We ran DFT-r2SCAN on ZnBe4Te5 (space group I-4m2, tetragonal) and found that its absorption edge at α = 10 μm⁻¹ is 3.649 eV, its reflectivity R(λ = 589 nm) is 23.46 %, its n(589 nm) is 2.878, its imaginary part of the refractive index at 589 nm is 0.000, its n(193 nm) is 1.710 and its imaginary part of the refractive index at 193 nm is 3.001.
We ran r²SCAN+rVV10 on ordered SrTe0.5Se2.5 (space group Cmm2, orthorhombic) and found that its absorption edge at α = 10 μm⁻¹ is 2.009 eV, its reflectivity R(λ = 589 nm) is 36.55 %, its n(589 nm) is 3.980, its imaginary part of the refractive index at 589 nm is 0.536, its n(193 nm) is 1.803 and its imaginary part of the refractive index at 193 nm is 1.787.